Calculated properties

K3O8P2Tm (space group #11) by r²SCAN => enthalpy of formation -2.84 eV/atom
Hf3O8Sn (space group #1), gap: G0W0 by derived from HSE06, and from the Bethe-Salpeter equation (on r2SCAN's bands, from G0W0's gap), with any spin-orbit correction => lowest bright exciton energy (incl. any SOC shift) 5.44 eV
P4/mmm NbIr(101) on Cmcm Ta3N5(110) by r2SCAN+rVV10 with HSE06 band edges (remark: this method failed a lab check: a barrier's change between two metals on one substrate) => electron barrier height 0.21 eV, hole barrier height 2.02 eV
As4B4InN (space group #160), +2.4% biaxial (10-10) strain at constant perpendicular cell length by r²SCAN => lowest zone-centre optic mode frequency (negative when imaginary) 67.50 cm⁻¹
AgCa4In3 (space group #123) by r²SCAN => PDOS(E_F) of calcium 3d orbitals per eV per atom of Ca 0.39, PDOS(E_F) of silver 4d orbitals per eV per atom of Ag 0.035, PDOS(E_F) of indium 5s orbitals per eV per atom of In 0.040, PDOS(E_F) of indium 5p orbitals per eV per atom of In 0.52
Cd6S2Se3Te (space group #6), under uniaxial strain of +1.6% in the [001] direction by PET-MAD-S 1.6 (machine-learned potential) => atomic volume 28.8 Å^3/atom
GeNiO6Te (space group #149), (0001) surface by r2SCAN+U => surface energy σ 0.82 J/m²
AlMnPt3 (space group #15) by r²SCAN => Al quadrupolar coupling magnitude 3.13 MHz, highest NQR transition frequency for Al 0.852 MHz